First-principles data

With r2SCAN, we obtain for Fe6Ga3As (space group P-6m2) (remark: the magnetic order is undecided) a net magnetic moment of 0.00 μB per formula unit.